Simulation summary

| Formula | Symmetry | Case | Method | Remark | Result |
|---|---|---|---|---|---|
| Y-Sc-Sn compound YSc2Sn | P4/mmm | - | DFT-r2SCAN | - | ε1 at 633 nm 3.5; imaginary relative permittivity (2nk) at 633 nm 15 |
| PrCr2Al20 | Fd-3m | - | DFT-r2SCAN | - | shear modulus 57.9 GPa; Young's modulus of elasticity 143 GPa; transverse contraction ratio 0.24; volumetric mass density 3.48 g/cm³; bulk modulus 91.0 GPa; universal anisotropy 0.01 |
| potassium silver fluoride (K6AgF12) | R-3 | - | DFT-r2SCAN | - | VB effective density of states at room temperature 1.6e+21 cm^-3; splitting between the top valence band and the next same-spin band 0.00 eV; separation of the valence-band edges of the two spin channels 0.98 eV |
| yttrium nickel phosphide (Y2NiP) | Amm2 | - | DFT-r2SCAN | - | mean Bader atomic volume of yttrium 16.2 Å³; mean Bader atomic volume of nickel 23.2 Å³; mean Bader atomic volume of phosphorus 25.6 Å³ |
| PbAsF7 | P-1 | - | r²SCAN + spin-orbit coupling | - | valence-band spin splitting Δv 0.00 meV; valence-band spin-splitting coefficient α 0.00 eV Å; conduction-band spin splitting 0.00 meV; SOC-induced spin-splitting parameter α (conduction band) 0.00 eV Å |
| vanadium oxide (V12O29) | C2/m | (601) surface, outermost layer O, subsurface VO (out of VO3), O (out of VO), a half layer of O, VO, 4 O (out of 7 O), V, a half layer of O, V (out of VO) and V | DFT-r2SCAN | - | workfunction 6.35 eV |
| manganese iron silicide (MnFeSi2) | P2_1 | (10-1) surface | DFT-r2SCAN | - | workfunction 4.87 eV |
| alpha-krypton(II) fluoride | - | at p = 1.5 GPa | HSE06+BSE | - | lowest direct exciton binding energy 4.139 eV; first bright exciton energy EX 4.621 eV |
| Ba2ZnS3 | Pnma | (001) surface, ending in Ba over S, from the bulk band edges | DFT-HSE06 | - | CBM depth below vacuum 1.60 eV |
| HoCrTeO6 | P-31c | - | r²SCAN+U | - | chromium electric field gradient (Vzz) 0.87 ×10²¹ V/m²; (Vxx − Vyy)/Vzz at the Cr site 0.02; absolute value of the nuclear quadrupole coupling constant of chromium 3.17 MHz; maximum chromium nuclear quadrupole resonance (NQR) frequency 1.58 MHz; tellurium electric field gradient (Vzz) 3.06 ×10²¹ V/m²; (Vxx − Vyy)/Vzz at the Te site 0.04 |
| La2Ni3Ge | P-6m2 | -0.5% biaxial strain in the (0001) plane | DFT-PBEsol | - | frequency of the lowest Γ-point optical mode (negative values denote imaginary frequencies) 76.22 cm^-1 |
| Y3SbO7 | Cmcm | holes | r²SCAN + spin-orbit coupling | - | S at carrier concentration 1e+18 cm⁻³ and T = 900 K 727 uV/K; S at carrier concentration 1e+19 cm⁻³ and T = 900 K 529 uV/K; S at carrier concentration 1e+20 cm⁻³ and T = 900 K 332 uV/K; S at carrier concentration 1e+21 cm⁻³ and T = 900 K 151 uV/K |
| NaGe2N3 | Cmc2_1 | T/K = 600 | DFT-r2SCAN | - | third-order force as a percentage of the second-order force for classical thermal displacements 20; 4ph percentage of the scattering rate of heat-carrying modes 13; percent of lattice heat conduction due to interband phonon tunneling 4 |
| RaC2O4·H2O | C2/m | - | DFT-r2SCAN | - | E_form -1.67 eV atom⁻¹ |
| P4_2/mnm NiF2(100) with a Pm-3m ScAl3(100) overlayer | - | - | r²SCAN+rVV10 | - | shortest interatomic distance across the interface 1.90 Å; interface dipole -2.33 eV |
| melt-quenched amorphous Al25Hf12.5O62.5 | - | iodine on the oxygen site (I_O) | DFT-HSE06 | this method failed its lab check; a learned potential made the glass | standard deviation of the (0/-1) charge transition level above the VBM across sites 0.40 eV; standard deviation of the (+1/-1) charge transition level above the VBM across sites 0.36 eV |
| Lu-Co-Al compound Lu2CoAl3 | P6_3/mmc | - | DFT-r2SCAN | - | electronic DOS at the Fermi energy 0.42 per eV per atom |
| LaBaNO(11-20) surface | R3m | slab thickness = 9.4 Å | MACE-MPA-0 (machine-learned potential) | - | surface energy 0.84 J/m2 |
| yttrium platinum silicide (Y2PtSi3) | P6/mmm | - | DFT-r2SCAN | - | imaginary dielectric function ε2 (interband only) at 3 eV 15; imaginary dielectric function ε2 (interband only) at 5 eV 7.8 |
| Cu-Ni-Al compound CuNi3Al4 | Cmmm | - | DFT (LDA) | - | average volume per atom 11.7 Å3/atom |
| lithium metagermanate | Cmc2_1 | magnesium on the lithium site (Mg_Li), at the chemical potential limit most favorable to the defect | r²SCAN with HSE06 band edges | - | formation energy E_f of the defect with charge +1 for a Fermi level at the top of the valence band -3.16 eV; formation energy E_f of the defect with charge -1 for a Fermi level at the top of the valence band 6.45 eV |
| GeSiCSn | I2_12_12_1 | under uniaxial strain of -1% in the [010] direction | DFT-r2SCAN | - | me* 0.33 m₀ |
| Sc-Rh-Pd compound Sc5RhPd2 | Pbam | - | DFT-r2SCAN | - | calculated band gap 0.00 eV |
| vanadium(III) oxyfluoride | Pmn2_1 | - | the RPA on the spins' coupling (on r²SCAN+U's orbitals) | - | RPA ferromagnetic stabilization energy 14 meV per magnetic atom |